First-principles data

crystal & space group & system & functional & result & lab value \\
\hline
Cr-Mn-Co compound CrMn$_{2}$Co & P4/mmm & - & PBEsol+DMFT & electronic heat capacity coefficient γ 83.92 mJ/(mol K²) & - \\
tetragonal YMn₂B₂ & No. 139 & - & PBEsol+DMFT & electronic heat capacity coefficient γ 32.340 mJ/(mol K²) & - \\
YGaAl2N4 & Cm & - & PET-OMAD-S (machine-learned potential) & lowest optical phonon at the zone centre (negative if imaginary) 118.3 cm⁻¹; mean linear thermal expansion coefficient at 300 K 3.363 10⁻⁶/K; mean Grüneisen parameter at 300 K 0.653; heat capacity at constant pressure at 300 K 142.40 J/(mol K); entropy at 298.15 K 129.20 J/(mol K) & - \\
LaRhP & I41md & - & DFT (r2SCAN) & isochoric heat capacity (50 K) 27.3 J/(mol K); isochoric heat capacity (100 K) 50.1 J/(mol K); isochoric heat capacity (200 K) 66.0 J/(mol K); isochoric heat capacity (298 K) 70.5 J/(mol K); isochoric heat capacity (600 K) 73.8 J/(mol K); isochoric heat capacity (1000 K) 74.4 J/(mol K) & - \\
O$_{2}$Si & R-3 & - & DFT (r2SCAN) & isochoric heat capacity (50 K) 6.9 J/(mol K); isochoric heat capacity (100 K) 16.5 J/(mol K); isochoric heat capacity (200 K) 32.7 J/(mol K); isochoric heat capacity (298 K) 44.1 J/(mol K); isochoric heat capacity (600 K) 62.1 J/(mol K); isochoric heat capacity (1000 K) 69.6 J/(mol K) & O2Si (alpha, P3121): heat capacity 44.43 J/(mol K) (298 K) \\
Sr2Pd3CuSn4 & P-4m2 & - & DFT (r2SCAN) & energy above hull 16 meV/atom; cohesive energy 3.93 eV/atom; states at Fermi level 0.44 per eV per atom; unenhanced Sommerfeld coefficient 10.4 mJ/(mol K²); density 7.45 g/cm³; formation energy with spin-orbit coupling -0.640 eV/atom & - \\
MgRh6Ga5 & Immm & - & DFT (r2SCAN) & energy above hull 0.0 meV/atom; cohesive energy 4.82 eV/atom; states at Fermi level 0.15 per eV per atom; unenhanced Sommerfeld coefficient 4.2 mJ/(mol K²); density 10.06 g/cm³ & - \\
K7Ti8Te16 & R-3m & double counting: fixed, bands: pbesol, kelvin: 600 & PBEsol+DMFT at 600 K with a fixed double counting & magnetic ions' share of the states at the poorer edge of the gap by DMFT, taken as 0 if there is no gap or a wide band sets it 0.00 %; electronic heat capacity coefficient by DMFT 143 mJ/(mol K²) & - \\
L12 FeNi$_{3}$ & Pm-3m & - & r2SCAN, quasi-harmonic to first order, at constant pressure, with the electrons' part, if any & heat capacity at constant pressure at 300 K by r2SCAN 94.4 J/(mol K) & - \\
PoSZr & P3m1 & - & r2SCAN+rVV10 & energy above hull 33 meV/atom; cohesive energy 5.11 eV/atom; states at Fermi level 0.26 per eV per atom; unenhanced Sommerfeld coefficient 1.80 mJ/(mol K²); density 6.60 g/cm³; formation energy with spin-orbit coupling -1.226 eV/atom & - \\
Ba-Mg-Ga compound Ba$_{2}$MgGa & Cmcm & - & DFT (r2SCAN) & energy above hull 0.0 meV/atom; cohesive energy 2.46 eV/atom; states at Fermi level 0.61 per eV per atom; unenhanced Sommerfeld coefficient 5.80 mJ/(mol K²); density 4.35 g/cm³ & - \\
barium lanthanum sulfide BaLaS$_{2}$ & P6$_{3}$/mmc & - & r2SCAN+rVV10 & energy above hull 50 meV/atom; cohesive energy 5.56 eV/atom; states at Fermi level 0.47 per eV per atom; unenhanced Sommerfeld coefficient 4.44 mJ/(mol K²); density 4.99 g/cm³ & - \\
Co-Ir-Pt compound Co$_{3}$IrPt$_{4}$ & Pmma & - & DFT (r2SCAN) & energy above hull 57 meV/atom; cohesive energy 5.57 eV/atom; states at Fermi level 0.79 per eV per atom; unenhanced Sommerfeld coefficient 14.80 mJ/(mol K²); density 17.23 g/cm³; formation energy with spin-orbit coupling -0.063 eV/atom & - \\
Ba-Ag-Au-Zn compound Ba$_{2}$AgAu$_{3}$Zn$_{4}$ & P-4m2 & - & DFT (r2SCAN) & energy above hull 18 meV/atom; cohesive energy 2.78 eV/atom; states at Fermi level 0.43 per eV per atom; unenhanced Sommerfeld coefficient 10.1 mJ/(mol K²); density 9.03 g/cm³; formation energy with spin-orbit coupling -0.477 eV/atom & - \\
zirconium copper phosphide ZrCu$_{2}$P$_{2}$ & P-3m1 & - & DFT (r2SCAN) & vibrational entropy (50 K) 10.5 J/(mol K); vibrational entropy (100 K) 42.0 J/(mol K); vibrational entropy (200 K) 100.5 J/(mol K); vibrational entropy (298 K) 143.5 J/(mol K); vibrational entropy (600 K) 226.0 J/(mol K); vibrational entropy (1000 K) 288.5 J/(mol K) & - \\
gold aluminum selenide AuAlSe$_{2}$ & P4$_{2}$/m & - & DFT-PBEsol & heat capacity at constant pressure at 300 K 92.72 J/(mol K); entropy at 298.15 K 162.72 J/(mol K); long-wavelength refractive index (mean over directions) 2.433; birefringence (extraordinary less ordinary index) 0.087 & - \\